Computed values

r2SCAN+rVV10 with HSE06 band edges run on GST124 (GeSb2Te4) (R3m, no. 160), tin-for-antimony substitution (Sn_Sb), site 3a at 0 0 0.48 (remark: Its formation energy is below zero at every Fermi level, so either the crystal takes up this defect in bulk, or a competing phase that would limit it isn't listed) finished: transition level above valence band (0/-1) = 0.00 eV, transition level below conduction band (0/-1) = 0.40 eV
DFT-HSE06 run on Ba1 Bi1 O6 Sr2 (P2_1/c, no. 14) finished: computed least direct gap = 0.12 eV
DFT-r2SCAN run on Sr2NiIrGa4 (Amm2) finished: mean Bader charge (Sr) = 1.35 e, mean Bader charge (Ni) = -0.77 e, mean Bader charge (Ir) = -1.53 e, mean Bader charge (Ga) = -0.10 e
DFT-r2SCAN run on C5 Sc1 Ta4 (R-3m, no. 166) finished: shear modulus = 217 GPa, Young's modulus = 523 GPa, Poisson ratio = 0.21, density = 12.1 g/cm³, hydrostatic bulk modulus = 298 GPa, universal anisotropy index = 0.10
r2SCAN+U with independent particles and r2SCAN+U's gap, where absorption reaches 1 per μm run on Fe5 Mn3 O12 (R-3, no. 148), gap: own, wavelength: 589, thickness: 500 (remark: by direct transitions alone, 0.06 eV above the indirect gap) finished: photon energy at which absorption reaches 1 per μm = 1.72 eV
DFT-r2SCAN run on Ga3 Ti4 W1 (I4/mmm, no. 139) finished: unscreened plasma energy of free electrons = 2.40 eV, least unscreened plasma energy over polarisations = 2.25 eV, lowest plasmon = 17.55 eV, sunlight absorbed by an opaque piece = 46 %, daylight through a 10 nm film = 18 %, width of hyperbolic range = 0.00 eV
DFT-r2SCAN run on Cr1 Ni1 Pt1 Rh1 (Pmmm, no. 47) finished: width of hyperbolic range = 0.00 eV, mean interband ε2 from 800 to 2500 nm = 38
r2SCAN with HSE06 band edges run on lisiguangite (BiCuPtS3), sulfur self-interstitial (S_i), in the growth that favours it most (remark: further charges may be stable) finished: formation energy with Fermi level in mid gap = 1.81 eV
DFT-r2SCAN run on SrZnF4 (I41/a), at 300 K finished: lattice thermal conductivity within one 100 nm grain (a) = 1.7 W/(m K), lattice thermal conductivity within one 100 nm grain (b) = 1.7 W/(m K), lattice thermal conductivity within one 100 nm grain (c) = 1.5 W/(m K)
r2SCANh+SOC run on Ba4 Br1 H1 N2 (R-3m, no. 166), +1.5% biaxial strain in the (0001) plane finished: computed smallest direct gap = 1.978 eV
DFT-r2SCAN run on ErRu2P2 (I4/mmm) finished: states at the Fermi level = 0.36 per eV per atom
r2SCAN+rVV10 shifted to the HSE06 gap run on Cl6 Cs5 In1 (C2/m, no. 12) finished: onset of direct absorption at 1 per μm = 4.89 eV, computed onset above band gap = 0.01 eV, onset of direct absorption at 10 per μm = 4.98 eV, direct absorption at 589 nm = 0.00 per μm, efficiency of an ideal solar cell 0.5 μm thick by direct absorption = 0.0 %
DFT-r2SCAN run on As2 Cu2 Ge1 Si1 Ti2 (P-4m2, no. 115) finished: interband ε2 (0.5 eV) = 39, interband ε2 (0.75 eV) = 32, interband ε2 (1 eV) = 28, interband ε2 (1.25 eV) = 29, interband ε2 (1.5 eV) = 28, interband ε2 (2 eV) = 19
PET-OMat-S (machine-learned potential) run on Ge1 Si1 (R-3m, no. 166), +1% biaxial strain in the (11-20) plane finished: lowest optical phonon at the zone centre (negative if imaginary) = 54.24 cm⁻¹
DFT-HSE06 run on Ba1 La2 Mn1 S5(102) (I4/mcm, no. 140), top layer La, then S, from the bulk band edges finished: surface ionization energy = 5.33 eV
r2SCAN + SOC run on As2 Se2 Te1 (R-3m, no. 166), holes (remark: The undoped crystal's own electrons and holes change the coefficient by 10 μV/K or more up to 10¹⁹ per cm³ at 600 K and up to 10²⁰ at 900 K, and the second set's often at heavier doping and lower temperature too. Those values, of which some even have their sign reversed, hang on the gap, and on giving electrons and holes the same relaxation time. r2SCAN usually makes a gap too narrow. HSE06 gives these bands a gap of 0.52 eV) finished: Seebeck coefficient at 900 K (doping 1e+18 per cm³) = -102 μV/K, Seebeck coefficient at 900 K (doping 1e+19 per cm³) = -23 μV/K, Seebeck coefficient at 900 K (doping 1e+20 per cm³) = 262 μV/K, Seebeck coefficient at 900 K (doping 1e+21 per cm³) = 144 μV/K